Simulation summary

DFT-r2SCAN run on calcium molybdenum nitride Ca₃MoN₃ [P6₃/m, no. 176] finished: electron count per formula unit in the interstitial region = 0.09
DFT-r2SCAN run on intermetallic Ho₆Cu₁₆Al₇ [Fm3̄m, no. 225] finished: electron count per formula unit in the interstitial region = 0.19
DFT-r2SCAN run on intermetallic YSc₃ [P6₃/mmc, no. 194] finished: electron count per formula unit in the interstitial region = 0.12
DFT-r2SCAN run on sodium barium nitride Na₁₆Ba₆N [Im3̄m, no. 229] finished: electron count per formula unit in the interstitial region = 3.37
DFT-r2SCAN run on intermetallic Ba₃Zn₂ [P4/mbm, no. 127] finished: electron count per formula unit in the interstitial region = 0.16
DFT-r2SCAN run on intermetallic Zr₃Cu₄ [I4/mmm, no. 139] finished: electron count per formula unit in the interstitial region = 0.29
r2SCAN+rVV10 run on calcium lanthanum phosphide CaLa₂P [R3̄m, no. 166] finished: electron count per formula unit in the interstitial region = 0.13
DFT-r2SCAN run on sodium gold oxide Na₆Au₂O [Fm3̄m, no. 225] finished: electron count per formula unit in the interstitial region = 0.41
DFT-r2SCAN run on Y6O [Pnma] finished: electron count per formula unit in the interstitial region = 0.17
DFT-r2SCAN run on intermetallic Sc₄MgCo [F4̄3m, no. 216] finished: electron count per formula unit in the interstitial region = 0.52
DFT-r2SCAN run on intermetallic Sc₃MgRh [C2/m, no. 12] finished: electron count per formula unit in the interstitial region = 0.13